1. KCr2OF5 (P4/mmm): r2SCAN+U total magnetic moment per atom 0.00 Bohr magnetons per atom
2. radium germanide RaGe3 (R-3m): r2SCAN+rVV10 total magnetic moment per atom 0.00 Bohr magnetons per atom